the 1L tungsten disulfide/a-Si0.9Al0.1O1.95 interface was studied in r2SCAN with hybrid band edges (remark: a learned potential made the glass; this method failed its lab check), where its conduction band offset (barrier for electrons) equals 2.832 eV and its valence band offset (barrier for holes) equals 4.398 eV.
C49-TiSi2 deposited on InGaAs2(110) was studied in r2SCAN with HSE06 band edges (remark: this method failed a lab check: a barrier's change between two contacts on one III–V crystal; this method failed a lab check: a barrier's change between two nitrides or other such compounds on Si or Ge), where its electron barrier height equals 0.160 eV and its hole barrier height equals 0.359 eV.
Within r2SCAN+rVV10 with HSE06 band edges, bismuth oxyiodide (001) covered by gold(100) (remark: this method failed a lab check: a barrier's change between two metals on one substrate) is found to have an electron barrier height of -0.354 eV and a hole barrier height of 2.36 eV.
zinc telluride (110) covered by Pd3B(001) was studied in r2SCAN+rVV10 with HSE06 band edges (remark: this method failed a lab check: a barrier's change between two metals on one substrate), where its electron barrier height equals 1.22 eV and its hole barrier height equals 0.81 eV.
palladium(111) in contact with lithium oxide (111) was studied in r2SCAN+rVV10 with HSE06 band edges, where its electron barrier height equals 5.05 eV.
antimony deposited on InAlP2(110) was studied in r2SCAN with HSE06 band edges (remark: this method failed a lab check: a barrier's change between two contacts on one III–V crystal; this method failed a lab check: a barrier's change between two nitrides or other such compounds on Si or Ge), where its electron barrier height equals 1.01 eV and its hole barrier height equals 1.22 eV.
Within r2SCAN+rVV10 with HSE06 band edges, P63/mmc Ru(0001) on P21/c La2SiO5(010) (remark: this method failed a lab check: a barrier's change between two metals on one substrate) is found to have an electron barrier height of 2.83 eV and a hole barrier height of 3.41 eV.
calcium metaniobate (100) covered by aluminum(110) was studied in r2SCAN+rVV10 with HSE06 band edges (remark: this method failed a lab check: a barrier's change between two metals on one substrate), where its electron barrier height equals 3.50 eV and its hole barrier height equals 1.79 eV.
Within r2SCAN+rVV10 with HSE06 band edges, lanthanum niobate (22-1) covered by AlTi4N3(0001) (remark: this method failed a lab check: a barrier's change between two metals on one substrate) is found to have an electron barrier height of 1.17 eV and a hole barrier height of 4.10 eV.
Cmcm ZrSi2(010) on F-43m ZnS(100), fit 2 was studied in r2SCAN+rVV10 with HSE06 band edges (remark: this method failed a lab check: a barrier's change between two metals on one substrate), where its electron barrier height equals 1.18 eV and its hole barrier height equals 2.23 eV.
Within r2SCAN with HSE06 band edges, WRh3 deposited on 3C-SiC(100) (remark: this method failed its lab check) is found to have an electron barrier height of 0.70 eV and a hole barrier height of 1.53 eV.
Within r2SCAN with HSE06 band edges, PdSb2 on AlGaAs2(001) (remark: this method failed its lab check) is found to have an electron barrier height of 1.14 eV.
Within r2SCAN with HSE06 band edges, Ta5As4 deposited on aluminum antimonide (001) (remark: this method failed its lab check) is found to have an electron barrier height of 0.96 eV and a hole barrier height of 0.61 eV.
Within r2SCAN+rVV10 with HSE06 band edges, Pmmn CuTe(001) on I41/amd HfSiO4(100) (remark: this method failed a lab check: a barrier's change between two metals on one substrate) is found to have an electron barrier height of 3.07 eV and a hole barrier height of 4.22 eV.
lanthanum monosulfide deposited on diamond(100) was studied in r2SCAN with HSE06 band edges (remark: this method failed its lab check), where its electron barrier height equals 4.19 eV and its hole barrier height equals 1.11 eV.
Within r2SCAN+rVV10 with HSE06 band edges, CdZnTe2(001) [zincblende (100)] covered by iridium oxide (110) (remark: this method failed a lab check: a barrier's change between two metals on one substrate) is found to have an electron barrier height of 0.185 eV and a hole barrier height of 1.34 eV.
the 4H-SiC/a-Hf0.7Sm0.3O1.85 interface was studied in r2SCAN with hybrid band edges (remark: a learned potential made the glass; this method failed a lab check: barrier for electrons; 4f levels left out), where its conduction band offset (barrier for electrons) equals 0.621 eV.
Within r2SCAN with HSE06 band edges, HfH2 on β-Ga2O3(100) (remark: this method failed its lab check) is found to have an electron barrier height of -0.03 eV and a hole barrier height of 4.22 eV.
Within r2SCAN+rVV10 with HSE06 band edges, tin niobate (001) covered by titanium digermanide (010) (remark: this method failed a lab check: a barrier's change between two metals on one substrate) is found to have an electron barrier height of 0.37 eV and a hole barrier height of 2.11 eV.
Within r2SCAN+rVV10 with HSE06 band edges, Cmcm BaPd(010) on P213 FeSi(100) (remark: this method failed a lab check: a barrier's change between two metals on one substrate) is found to have an electron barrier height of 0.79 eV and a hole barrier height of 0.66 eV.
Within r2SCAN+rVV10 with HSE06 band edges, AgIn5Se8(001) covered by YPt3(100) (remark: this method failed a lab check: a barrier's change between two metals on one substrate) is found to have an electron barrier height of 0.64 eV and a hole barrier height of 0.55 eV.
platinum monogermanide deposited on boron arsenide (001) was studied in r2SCAN with HSE06 band edges (remark: this method failed a lab check: a barrier's change between two contacts on one III–V crystal; this method failed a lab check: a barrier's change between two nitrides or other such compounds on Si or Ge), where its electron barrier height equals 1.25 eV and its hole barrier height equals 0.51 eV.
vanadium deposited on aluminum phosphide (110) was studied in r2SCAN with HSE06 band edges (remark: this method failed a lab check: a barrier's change between two contacts on one III–V crystal; this method failed a lab check: a barrier's change between two nitrides or other such compounds on Si or Ge), where its electron barrier height equals 0.53 eV and its hole barrier height equals 1.73 eV.
Within r2SCAN with HSE06 band edges, diplatinum silicide deposited on cadmium selenide (000-1) (remark: this method failed a lab check: a barrier's change between two contacts on one III–V crystal; this method failed a lab check: a barrier's change between two nitrides or other such compounds on Si or Ge) is found to have an electron barrier height of 0.29 eV and a hole barrier height of 1.13 eV.
Within r2SCAN+rVV10 with HSE06 band edges, 1L tin selenide contacted by osmium(0001) (remark: the sheet didn't stay whole; this method failed a lab check: a barrier's change between two contacts, against spectra) is found to have an electron barrier height of 0.646 eV and a hole barrier height of 0.899 eV.
Within r2SCAN, the interface between C49-TiSi2(010) and Si(001) (remark: an idealized interface; this method failed its lab check) is found to have an electron SBH of 0.40 eV and a SBH for holes of 0.38 eV.
Within r2SCAN+rVV10 with HSE06 band edges, Rh(001) on SnO2(100) (rutile structure) is found to have an electron barrier height of 0.146 eV.
Within r2SCAN with hybrid band edges, the SiGe/a-GaYO3 interface (remark: a learned potential made the glass; this method failed its lab check) is found to have a conduction band offset (barrier for electrons) of 0.997 eV and a valence band offset (barrier for holes) of 3.546 eV.
gadolinium monosilicide deposited on AlGaSb2(001) was studied in r2SCAN with HSE06 band edges (remark: this method failed a lab check: a barrier's change between two contacts on one III–V crystal; this method failed a lab check: a barrier's change between two nitrides or other such compounds on Si or Ge; 4f levels left out), where its electron barrier height equals 0.48 eV and its hole barrier height equals 0.37 eV.
Within r2SCAN with HSE06 band edges, titanium nitride deposited on gallium nitride (10-10) (remark: this method failed its lab check) is found to have an electron barrier height of 0.71 eV and a hole barrier height of 2.44 eV. Measurements on TiN on GaN find a Schottky barrier for electrons of 0.46 eV (single crystal, (0001) face, 273 K, n-type, sputtered contact film also contains alpha-Ti, current-voltage).
Within r2SCAN with HSE06 band edges, hafnium monosilicide deposited on silicon(111) (remark: this method failed its lab check) is found to have an electron barrier height of 0.19 eV and a hole barrier height of 0.93 eV. Experiment gives HfSi on Si a Schottky barrier for electrons of 0.53 eV (n-type, highest reported value).
Within r2SCAN+rVV10 with HSE06 band edges, cesium oxide (0001) covered by aluminum(111) (remark: this method failed a lab check: a barrier's change between two metals on one substrate) is found to have an electron barrier height of 1.65 eV and a hole barrier height of 0.62 eV.